Computed values

crystal  symmetry  case  functional  remark  result
(H$_{3}$O)CdCl$_{3}$  Pnma  -  r2SCAN+rVV10  -  energy above hull 26 meV/atom; cohesive energy 3.01 eV/atom; density 2.99 g/cm³
CuGa$_{3}$As$_{2}$Te$_{2}$  P$\bar{4}$m2  at 600 K  r2SCAN+rVV10  -  lattice thermal conductivity within one 100 nm grain (a) 4.3 W/(m K); lattice thermal conductivity within one 100 nm grain (b) 4.3 W/(m K); lattice thermal conductivity within one 100 nm grain (c) 2.4 W/(m K)
ordered Sb$_{2}$Se$_{0.75}$S$_{2.25}$  P$\bar{1}$  -  HSE06+D3  -  computed least direct gap 1.63 eV; computed band gap with spin-orbit coupling 1.53 eV; density 5.28 g/cm³; energy above competing phases 3 meV/atom
Ir$_{3}$Si$_{5}$  P2$_{1}$/c  Ir vacancy, site 4e at 0.05 0.25 0.26, in the growth that favours it most  r2SCAN with HSE06 band edges  further charges may be stable  formation energy with Fermi level at valence band top (charge 0) 2.68 eV; formation energy with Fermi level at valence band top (charge -1) 2.69 eV; formation energy with Fermi level at valence band top (charge -2) 4.09 eV; formation energy with Fermi level at valence band top (charge -3) 5.10 eV